DFT results

EAM (force field) run on NiAg₄ (space group Immm, No. 71) finished: unit cell volume = 161.3 Å³, number of formula units Z = 2
PBE run on Y₂ScIn₃ (space group P3̄m1, No. 164) finished: unit cell volume (Z = 1) = 152.3 Å³, volume per atom = 25.39 Å³
r²SCAN+D4 run on LiSrAl3N4 (space group P-1) finished: unit cell volume (Z = 4) = 409.7 Å³, volume per atom = 11.38 Å³
r²SCAN+rVV10 run on InAl₄As₅ (space group C2, No. 5) finished: unit cell volume = 946.8 Å³, number of formula units Z = 4, volume per atom = 23.67 Å³
r²SCAN run on Al₂Mo₅ (space group R3̄m, No. 166) finished: unit cell volume (hexagonal axes) = 324.4 Å³, number of formula units Z = 3
optB88-vdW run on NaInSe2 (space group R-3m) finished: unit cell volume (hexagonal axes, 12 atoms) = 298.8 Å³
r²SCAN+U run on NbV4O5 (space group C2/m) finished: unit cell volume = 208.6 Å³, number of formula units Z = 2, volume per atom = 10.43 Å³
PBEsol run on NaMg2AlS4 (space group I-42m) finished: unit cell volume (16 atoms) = 358.8 Å³
RPBE+D3 run on Ga2AlSbN2As2 (space group P3m1) finished: unit cell volume (Z = 1) = 143.6 Å³, volume per atom = 17.96 Å³
r²SCAN run on Ra₂ErO₃Cl (space group P4/nmm, No. 129) finished: unit cell volume (14 atoms) = 297.9 Å³
PET-OMat-S (machine-learned potential) run on Ca4AgPd3Zn2 (space group C2) finished: unit cell volume (Z = 2) = 448.9 Å³
PBEsol run on Mg₂CoPtSb₂ (space group P4̄m2, No. 115) finished: unit cell volume (Z = 1) = 115.2 Å³, volume per atom = 19.20 Å³
PBEsol run on TiRuSi (space group P6̄2m, No. 189) finished: unit cell volume = 125.7 Å³, number of formula units Z = 3, volume per atom = 13.97 Å³
PBE run on InGaPAs (space group I212121) finished: unit cell volume = 398.8 Å³, number of atoms in the cell = 16
PBE run on In3Al3P2As4 (space group C222) finished: unit cell volume = 607.9 Å³, number of formula units Z = 2, volume per atom = 25.33 Å³
PBEsol run on LaLuP2 (space group R-3m) finished: unit cell volume (hexagonal axes) = 280.3 Å³, number of atoms in the cell = 12